## Fe₄Ni₇Pd (P1̄, No. 2)
r2SCAN meta-GGA results
site-projected magnetic moment of Pd: 0.30 μB

## Ti6MoFe5 (Immm)
r2SCAN meta-GGA results
site-projected magnetic moment of Mo: 0.38 μB

## CaYIrAg (P4mm)
r2SCAN meta-GGA results
site-projected magnetic moment of Ir: 0.21 μB

## Rb₂PaO₄ (I4/mmm, No. 139)
r2SCAN meta-GGA results
site-projected magnetic moment of Pa: 0.11 μB

## Ba3LaZn4 (P4/mmm)
r2SCAN meta-GGA results
site-projected magnetic moment of La: 0.10 μB

## CrMn2Fe5 (I4/mmm)
r2SCAN meta-GGA results
site-projected magnetic moment of Cr: -2.80 μB
site-projected magnetic moment of Mn: 3.08 μB

## Sc2CrZnC (P4/mmm)
r2SCAN meta-GGA results
site-projected magnetic moment of Sc: -0.06 μB
site-projected magnetic moment of Cr: 2.20 μB
site-projected magnetic moment of Zn: -0.13 μB
site-projected magnetic moment of C: -0.18 μB

## Rb₂MnI₅ (I4mm, No. 107)
r²SCAN+U+rVV10 results
site-projected magnetic moment of Mn: 4.28 μB

## Ti3RuCu2 (P4/mmm)
r2SCAN meta-GGA results
site-projected magnetic moment of Cu: 0.06 μB